{"formula": "SrMgAg4Zn2", "sg": "R-3m", "xc": "r2SCAN", "energy above hull [meV/atom]": 97, "cohesive energy [eV/atom]": 2.36, "states at Fermi level [per eV per atom]": 0.40, "unenhanced Sommerfeld coefficient [mJ/(mol K²)]": 7.52, "density [g/cm³]": 6.88}